Computed values

La3BiO4Se3 [Amm2, #38]
functional: DFT (r2SCAN)
unit cell volume (22 atoms): 458.5 Å³

CoAg2Cu [P4/mmm, #123]
functional: EAM (force field)
unit cell volume (Z = 1): 58.32 Å³